PBEsol0 gives BeSe [P42/mnm] (-2% uniaxial strain along [001]) a computed band gap Eg of 4.24 eV. As measured, unstrained BeSe (F-43m) has a band gap of 4.2 eV. HSE gives ordered In0.8Ga0.2P0.8As0.2 [No. 160] (using the In4GaP4Sb cell parameters) a computed band gap Eg of 0.68 eV. r²SCAN gives GaCuPd4As [No. 123] a computed band gap Eg of 0.00 eV. r²SCAN predicts that Bi2In8Rh [No. 8] has a computed band gap Eg of 0.00 eV.